Simulation summary

formula	symmetry	functional	remark	total magnetic moment per formula unit [μB]
LiFeO2	R-3m	HSE03	other calculations of this phase find no net moment	1.0